Simulation summary

1. orthorhombic MgNiCl4 (Imma): r2SCAN+U volume of the unit cell 517.4 Å³, number of formula units Z 4
2. Sr4Ni3As (Pmm2): HSE06 volume of the unit cell (8 atoms) 214.0 Å³
3. orthorhombic Rb4O8I3Cl (Imm2): r2SCAN volume of the unit cell 684.8 Å³, number of formula units Z 2
4. orthorhombic Ca2Au3Sn5 (Cmc2_1): r2SCAN volume of the unit cell (Z = 4) 970.0 Å³